First-principles data

## Sb2TeSe2 [R3m], neutral Te vacancy, Te-rich
r2SCAN+rVV10 results
formation energy before relaxation: 1.82 eV
Δμ_tot: 0.0 Bohr magnetons

## Ba3Si4 [P42/mnm, tetragonal], neutral Si monovacancy (V(Si)), 8i site at (0.1, 0.7, 0), Si-rich conditions
r2SCAN results
formation energy before relaxation: 1.68 eV
Δμ_tot: 0.0 Bohr magnetons

## K2Ga3 [I4/mmm], neutral Ga vacancy, site 4e at 0 0 0.14, Ga-rich
r2SCAN results
formation energy before relaxation: 1.68 eV

## MgCu4Sn [F-43m, cubic], neutral Mg monovacancy (V(Mg)), Mg-rich chemical potentials
r2SCAN results
formation energy before relaxation: 1.86 eV
Δμ_tot: 0.0 Bohr magnetons

## ZnAl2GeN4 [I-42m, tetragonal], neutral N monovacancy (V(N)), N-rich chemical potentials
r2SCAN results
formation energy before relaxation: 4.98 eV
Δμ_tot: 1 Bohr magnetons

## Ca2TiO4 [Pnma, orthorhombic], neutral Ca monovacancy (V(Ca)), 4a position, fractional coordinates 0, 0, 0, calcium-rich environment
r2SCAN results
formation energy before relaxation: 10.99 eV
Δμ_tot: 2 Bohr magnetons

## Ti2Cu [I4/mmm, tetragonal], neutral Ti monovacancy (V(Ti)), Ti-rich chemical potentials
r2SCAN results
remark: ends as Cu on Ti's site beside a vacancy of Cu
formation energy before relaxation: 3.18 eV
Δμ_tot: 0.0 Bohr magnetons

## C40 VSi2 [P6422], neutral V vacancy, V-rich
r2SCAN results
formation energy before relaxation: 3.59 eV

## Ca3Ga4O9 [Cmm2, orthorhombic], neutral Ga monovacancy (V(Ga)), 8f position, fractional coordinates 0.11, 0.09, 0.51, gallium-rich environment
r2SCAN results
formation energy before relaxation: 9.79 eV
Δμ_tot: 1 Bohr magnetons

## Cu3V4S8 [Cm, monoclinic], neutral Cu monovacancy (v(Cu)), 4b lattice site, (x, y, z) = (0.24, 0.24, 0.0), Cu-rich chemical potential limit
r2SCAN results
formation energy before relaxation: 0.61 eV
Δμ_tot: -1 Bohr magnetons

## chalcopyrite CuInS2 [I-42d, tetragonal], neutral S monovacancy (V(S)), S-rich chemical potentials
r2SCAN results
formation energy before relaxation: 3.39 eV
Δμ_tot: 0.0 Bohr magnetons

## Rh2O3 [Pbcn, orthorhombic], neutral Rh monovacancy (V(Rh)), Rh-rich chemical potentials
r2SCAN results
formation energy before relaxation: 3.58 eV
Δμ_tot: 3 Bohr magnetons

## SrNi2As2 [I4/mmm, tetragonal], neutral Sr monovacancy (V(Sr)), Sr-rich chemical potentials
r2SCAN results
formation energy before relaxation: 3.45 eV
Δμ_tot: 0.0 Bohr magnetons

## Sc2Pt3Si2 [Pbam, orthorhombic], neutral Si monovacancy (V(Si)), Si-rich chemical potentials
r2SCAN results
formation energy before relaxation: 3.02 eV
Δμ_tot: 0.0 Bohr magnetons